First-principles data

fergusonite HoTaO₄ (C2/c), Co(Ta), in the growth regime where the defect forms most readily | r2SCAN with HSE06 band edges | formation energy with Fermi level at valence band top (charge -3): 9.96 eV | formation energy with Fermi level at valence band top (charge -4): 15.74 eV
MgCd3O4 (Pmmm), Li on Mg's site, in the growth that favours it most | r2SCAN with HSE06 band edges | formation energy with Fermi level at valence band top (charge +1): 0.99 eV | formation energy with Fermi level at valence band top (charge 0): 0.92 eV | formation energy with Fermi level at valence band top (charge -1): 0.93 eV
Bi₂Si₂O₇ (C2/m), Pb(Bi), in the growth regime where the defect forms most readily | r2SCAN with HSE06 band edges | formation energy with Fermi level at valence band top (charge 0): 0.71 eV | formation energy with Fermi level at valence band top (charge -1): 1.66 eV
Rb₃Tl₂I₅ (C2/m), Iᵢ, in the growth regime where the defect forms most readily | r2SCAN+rVV10 with HSE06 band edges | formation energy with Fermi level at valence band top (charge +1): 1.15 eV | formation energy with Fermi level at valence band top (charge 0): 1.88 eV | formation energy with Fermi level at valence band top (charge -1): 3.78 eV
Ca3Si8P14 (P21/c), Si vacancy, site 4e at 0.08 0.19 0.46, in the growth that favours it most | r2SCAN with HSE06 band edges (remark: further charges may be stable) | formation energy with Fermi level at valence band top (charge +2): 1.00 eV | formation energy with Fermi level at valence band top (charge +1): 0.73 eV | formation energy with Fermi level at valence band top (charge 0): 0.89 eV | formation energy with Fermi level at valence band top (charge -2): 4.48 eV
ZrS₂ (R3̄m), Co(Zr), in the growth regime where the defect forms most readily | r2SCAN+rVV10 with HSE06 band edges | formation energy with Fermi level at valence band top (charge +1): 1.91 eV | formation energy with Fermi level at valence band top (charge 0): 2.18 eV | formation energy with Fermi level at valence band top (charge -1): 2.72 eV | formation energy with Fermi level at valence band top (charge -2): 4.13 eV
GeAt₄O₁₂ (P1̄), V(O), Wyckoff position 2i (0.16, 0.24, 0.88), chemical potentials set by the decomposition products | r2SCAN with HSE06 band edges (remark: further charges may be stable) | formation energy with Fermi level at valence band top (charge +2): -1.65 eV | formation energy with Fermi level at valence band top (charge +1): -0.28 eV | formation energy with Fermi level at valence band top (charge 0): 0.89 eV
2H delafossite AgCoO₂, Li(Ag), in the growth regime where the defect forms most readily | r2SCAN with HSE06 band edges | formation energy with Fermi level at valence band top (charge 0): 1.31 eV
LT-TiPtGe, V(Pt), in the growth regime where the defect forms most readily | r2SCAN with HSE06 band edges (remark: further charges may be stable) | formation energy with Fermi level at valence band top (charge 0): 1.82 eV
ordered Ga₀.₈₇₅Al₀.₁₂₅Sb (F4̄3m), V(Sb), 16e (0.37, 0.37, 0.37), under optimal growth conditions for forming this defect | r2SCAN+rVV10 with HSE06 band edges (remark: further charges may be stable) | formation energy with Fermi level at valence band top (charge +1): 2.71 eV | formation energy with Fermi level at valence band top (charge -1): 3.42 eV | formation energy with Fermi level at valence band top (charge -2): 3.77 eV | formation energy with Fermi level at valence band top (charge -3): 4.19 eV
ordered AgInTe₀.₅Se₁.₅ (C2), Mg(In), in the growth regime where the defect forms most readily | r2SCAN+rVV10 with HSE06 band edges | formation energy with Fermi level at valence band top (charge 0): 1.20 eV | formation energy with Fermi level at valence band top (charge -1): 1.25 eV
ZnMoTeO₆ (P2₁2₁2), Te(Zn), in the growth regime where the defect forms most readily | r2SCAN+rVV10 with HSE06 band edges (remark: further charges may be stable) | formation energy with Fermi level at valence band top (charge +2): -3.42 eV
BaAl₂Sb₂O₇ (R32), Al(Sb), in the growth regime where the defect forms most readily | r2SCAN with HSE06 band edges (remark: further charges may be stable) | formation energy with Fermi level at valence band top (charge 0): 1.63 eV | formation energy with Fermi level at valence band top (charge -1): 5.79 eV | formation energy with Fermi level at valence band top (charge -2): 9.91 eV
BeCdGe₂P₄ (I4̄), Li(Cd), in the growth regime where the defect forms most readily | r2SCAN with HSE06 band edges | formation energy with Fermi level at valence band top (charge 0): 1.16 eV | formation energy with Fermi level at valence band top (charge -1): 1.20 eV
BaSiO₃ (R3̄m), P(Si), Wyckoff position 3b at (0, 0, 0.5), most favourable chemical potential limit for the defect | r2SCAN with HSE06 band edges | formation energy with Fermi level at valence band top (charge +1): -1.44 eV | formation energy with Fermi level at valence band top (charge -1): 7.39 eV
KNa2YSi6O15 (Imma), interstitial H, in the growth that favours it most | r2SCAN with HSE06 band edges | formation energy with Fermi level at valence band top (charge +1): -2.09 eV | formation energy with Fermi level at valence band top (charge 0): 3.23 eV | formation energy with Fermi level at valence band top (charge -1): 6.98 eV
Er3CuSnS7 (P63), N on S's site, site 2b at 1/3 2/3 0.82, in the growth that favours it most | r2SCAN with HSE06 band edges (remark: further charges may be stable) | formation energy with Fermi level at valence band top (charge 0): 2.72 eV | formation energy with Fermi level at valence band top (charge -1): 3.54 eV
ordered Mg₀.₅Hg₀.₂₅Cd₀.₂₅Se (I4̄2m), In(Cd), in the growth regime where the defect forms most readily | r2SCAN+rVV10 with HSE06 band edges | formation energy with Fermi level at valence band top (charge +1): -1.25 eV | formation energy with Fermi level at valence band top (charge 0): 0.71 eV
Ag₆Mo₁₀O₃₃ (P1̄), N(O), Wyckoff position 2i (0.19, 0.18, 0.52), chemical potentials set by the decomposition products | r2SCAN with HSE06 band edges | formation energy with Fermi level at valence band top (charge +1): 4.54 eV | formation energy with Fermi level at valence band top (charge -1): 5.28 eV
CsSm(CO₃)₂ (C2/c), Ba(Cs), in the growth regime where the defect forms most readily | r2SCAN with HSE06 band edges (remark: further charges may be stable) | formation energy with Fermi level at valence band top (charge +1): -2.58 eV | formation energy with Fermi level at valence band top (charge -1): 8.33 eV
As2Se2S (C2/m), Sn on As's site, site 4i at 0.11 0 0.42, in the growth that favours it most | r2SCAN+rVV10 with HSE06 band edges | formation energy with Fermi level at valence band top (charge +1): 0.40 eV | formation energy with Fermi level at valence band top (charge 0): 0.87 eV | formation energy with Fermi level at valence band top (charge -1): 0.88 eV
Cs₃Tb₂DyS₆ (C2/m), Mg(Dy), in the growth regime where the defect forms most readily | r2SCAN+rVV10 with HSE06 band edges (remark: further charges may be stable) | formation energy with Fermi level at valence band top (charge +1): 1.01 eV | formation energy with Fermi level at valence band top (charge 0): 1.52 eV | formation energy with Fermi level at valence band top (charge -1): 2.16 eV
Mg₃Se₂S (Cc), V(Se), 4a site (0.38, 0.08, 0.13), most favorable growth conditions for the defect | r2SCAN+rVV10 with HSE06 band edges | formation energy with Fermi level at valence band top (charge +2): -2.39 eV | formation energy with Fermi level at valence band top (charge +1): -0.41 eV | formation energy with Fermi level at valence band top (charge 0): 1.63 eV | formation energy with Fermi level at valence band top (charge -1): 5.45 eV | formation energy with Fermi level at valence band top (charge -2): 9.99 eV
BaSn₂O₂(OH)₂ (P2₁/m), F(O), 4f (0.15, 0.5, 0.72), μ_i fixed by equilibrium with the decomposition products | r2SCAN+rVV10 with HSE06 band edges | formation energy with Fermi level at valence band top (charge +1): -0.46 eV
Cu₃VTe₃S (R3m), v(V), in the growth regime where the defect forms most readily | r2SCAN with HSE06 band edges | formation energy with Fermi level at valence band top (charge -2): 3.32 eV | formation energy with Fermi level at valence band top (charge -3): 4.51 eV | formation energy with Fermi level at valence band top (charge -4): 6.04 eV
B4 MgSe, Br(Se), in the growth regime where the defect forms most readily | r2SCAN+rVV10 with HSE06 band edges | formation energy with Fermi level at valence band top (charge +1): -2.06 eV | formation energy with Fermi level at valence band top (charge 0): 1.55 eV | formation energy with Fermi level at valence band top (charge -1): 5.90 eV
NASICON NaSn₂(PO₄)₃ (R3̄c), Hᵢ, in the growth regime where the defect forms most readily | r2SCAN with HSE06 band edges | formation energy with Fermi level at valence band top (charge +1): -1.73 eV | formation energy with Fermi level at valence band top (charge 0): 2.72 eV | formation energy with Fermi level at valence band top (charge -1): 6.17 eV
Bi3SbO7 (P-1), Cl on O's site, site 2i at 0.47 0.38 0.18, in the growth that favours it most | r2SCAN with HSE06 band edges | formation energy with Fermi level at valence band top (charge +1): 0.08 eV | formation energy with Fermi level at valence band top (charge -1): 5.21 eV
MgCd₂Te₃ (Cc), Cd(Te), 4a site (0.38, 0.42, 0.13), most favorable growth conditions for the defect | r2SCAN+rVV10 with HSE06 band edges (remark: further charges may be stable) | formation energy with Fermi level at valence band top (charge +2): 0.50 eV | formation energy with Fermi level at valence band top (charge +1): 1.60 eV | formation energy with Fermi level at valence band top (charge 0): 2.54 eV | formation energy with Fermi level at valence band top (charge -1): 4.74 eV | formation energy with Fermi level at valence band top (charge -2): 6.84 eV | formation energy with Fermi level at valence band top (charge -3): 9.86 eV
GaAlN2 (I-42d), Ga vacancy, in the growth that favours it most | r2SCAN with HSE06 band edges | formation energy with Fermi level at valence band top (charge +3): 5.31 eV | formation energy with Fermi level at valence band top (charge +2): 6.46 eV | formation energy with Fermi level at valence band top (charge -2): 11.53 eV | formation energy with Fermi level at valence band top (charge -3): 14.69 eV
CaZnOS (P6₃mc), V(Zn), in the growth regime where the defect forms most readily | r2SCAN with HSE06 band edges | formation energy with Fermi level at valence band top (charge -2): 5.86 eV
CuIn₃P₂Te₂ (P4̄m2), V(Cu), in the growth regime where the defect forms most readily | r2SCAN+rVV10 with HSE06 band edges | formation energy with Fermi level at valence band top (charge 0): 0.65 eV | formation energy with Fermi level at valence band top (charge -1): 0.69 eV